We ran PBEsol on CTi$_{4}$ (space group R$\bar{3}$m) and found that its phonon contribution to the resistivity at room temperature along the best-conducting axis is 36.46 micro-ohm cm, its resistivity anisotropy ρ$_{max}$/ρ$_{min}$ is 2.04, its ρ$_{ph}$(77 K) from Ziman's resistivity formula is 6.15 micro-ohm cm, its temperature coefficient of resistivity (TCR) due to electron-phonon scattering at room temperature is 0.38 % per K, its τ$_{Drude}$(300 K) is 9.7 fs and its DFT-PBEsol intraband plasma frequency is 3.38 eV.